Computed values

Pt4NiSb4 (space group P63/mmc, No. 194) by r2SCAN -> net magnetic moment 0.00 μB/formula unit
Al3FeLu2 (space group R-3m, No. 166) by PBE -> total magnetization per formula unit 1.91 Bohr magnetons
Cu11Pd6Ce2 (space group R-3m, No. 166) by PBE -> total magnetic moment 1.60 μB per formula unit
MgCu2O4 (space group R-3m, No. 166) by r²SCAN+rVV10 -> total magnetic moment per formula unit 0.00 μB
Ti2O3 (space group Ia-3, No. 206) by vdW-DF-C09 -> net magnetic moment 1.73 μB per formula unit
PbAgF8 (space group P-1, No. 2) by HSE06 -> magnetic moment per formula unit 0.00 μB
CuMn3Cr8Se16 (space group R3m) by r2SCAN -> total spin moment 38.00 μB/formula unit
TiPb2OF6 (space group C2/m, No. 12) by r2SCAN -> magnetic moment 0.00 μB per formula unit